Calculated properties

r2SCAN meta-GGA gives yttrium orthoborate (R-3c, #167) a unit-cell volume (hexagonal axes) of 356.4 Å³ and a number of formula units Z of 6.
r2SCAN meta-GGA gives IrTi7 (Fm-3m) a volume of the unit cell (32 atoms) of 529.2 Å³.
DFT (PBEsol) predicts that NiAuCu2 (R3m, #160) has a volume of the unit cell (hexagonal axes) of 153.8 Å³ and a number of atoms in the cell of 12.
vdW-DF3-opt2 predicts that antifluorite sodium monoxide has a cell volume (12 atoms) of 169.0 Å³ and a volume per atom of 14.08 Å³.
HSE06 hybrid DFT predicts that WPt3 (R-3m, #166) has a unit cell volume (hexagonal axes) of 182.6 Å³ and a number of formula units Z of 3.
PET-OMat-S (machine-learned potential) gives InGa3As3Bi (Cm, #8) a unit cell volume of 437.5 Å³ and a number of formula units Z of 2.
PET-MAD-S 1.6+D3(BJ) (machine-learned potential) predicts that Cd2SiTe4 (I-42m, #121) has a volume of the unit cell of 473.4 Å³ and a number of atoms in the cell of 14.
OFR2 predicts that Mg2Hg3S5 (R-3m, #166) has a cell volume (hexagonal axes) of 582.2 Å³ and a number of formula units Z of 3.
DFT (PBEsol) gives BaPbSn2O6 (R32) a unit cell volume (hexagonal axes, Z = 3) of 413.5 Å³.
PET-OMat-S (machine-learned potential) predicts that CrAl (Cmcm, #63) has a unit cell volume (Z = 4) of 108.6 Å³.
DFT (PBEsol) predicts that 2H-gallium monoarsenide has a unit-cell volume of 92.91 Å³, a number of atoms in the cell of 4 and a volume per atom of 23.23 Å³.
r2SCAN meta-GGA gives Ca3Ga2As2S2 (R-3m) a cell volume V (hexagonal axes) of 620.5 Å³ and a number of formula units Z of 3.
PBE+D4 predicts that disilver monofluoride (P-3m1, #164) has a cell volume of 44.95 Å³ and a number of atoms in the cell of 3.
PET-OMat-S (machine-learned potential) gives PdNi6Cu2In3 (P3m1) a unit cell volume of 165.0 Å³ and a number of formula units Z of 1.
DFT-LDA gives TaTiW3 (I4mm, #107) a cell volume V of 156.3 Å³ and a number of atoms in the cell of 10.
DFT (PBEsol) gives Ga6S7 (P2_1/m, #11) a cell volume of 479.1 Å³ and a number of formula units Z of 2.